First-principles data

When double perovskite AgAuCl$_{6}$Cs$_{2}$ (No. 139) is calculated with r2SCAN, the m$_{h}$* (harmonic average over directions) is 0.406 mₑ.